Crystal & Space group & Functional & Remark & Total magnetic moment [μB/formula unit] \\
\hline
In3Ca4Si & Im-3m & DFT-r2SCAN & - & 0.00 \\
In26SbN27 & F-43m & r²SCANh & - & 0.00 \\
CdNaSb & P-43m & DFT-r2SCAN & - & 0.00 \\
laurite (RuS2) & - & rev-vdW-DF2 & - & 0.00 \\
Au2Co2O5 & C2/m & r²SCAN+U & the magnetic order is undecided & 3.50 \\
α-PdCl2 & Pnnm & optB86b-vdW & - & 0.00 \\
TlCu3O4 & Fm-3m & r²SCAN+rVV10 & - & 0.00 \\
Zr3GaN2 & P63/mmc & DFT-r2SCAN & - & 0.00 \\
Cd2Ti4N & Fd-3m & DFT-r2SCAN & - & 0.00 \\
SnPt2Cr & Fm-3m & DFT-PBEsol & not the ground state & 3.60 \\
Sc3Ni2Al4 & P-6 & DFT-r2SCAN & - & 0.00 \\
In2SiO3 & I-42m & DFT-r2SCAN & - & 0.00 \\
Cu2Nb & Fd-3m & r²SCAN+SOC & doubtful: the run may have ended in a false, metastable or unconverged electronic or spin state & 0.00 \\
Ni3GaAs3 & P-1 & r²SCAN+rVV10 & - & 0.00 \\
Zn2Mg6Ba & P4/mmm & DFT-r2SCAN & - & 0.00 \\
Gd4Rb3CsSe8 & R-3m & PBEsol+SOC & another spin order may be lower & 27.82 \\
Co5EuP3 & Cmcm & DFT-r2SCAN & the magnetic order is undecided & 4.20 \\
AlRbSb2 & Cc & r²SCAN+rVV10 & - & 0.00 \\
AgPtFe6 & P4/mmm & DFT (LDA) & another spin order may be lower & 15.08 \\
MgRuO4 & Cmcm & DFT-r2SCAN & - & 0.00 \\
Co4AlB & I422 & DFT-PBEsol & another spin order may be lower & 3.86 \\
CrAc6Si2S14 & P1 & r²SCAN+rVV10 & - & 0.00 \\
Mo4C & P21/c & DFT-r2SCAN & - & 0.00 \\
Ga2NiSe4 & I-42m & MGGAC & - & 0.00 \\